At the r2SCAN+rVV10 level, tetragonal W5Si3(110)/TiO2(100) [P42/mnm] (remark: this method failed a lab check: work of separation) shows a W_sep of 1.64 J/m2.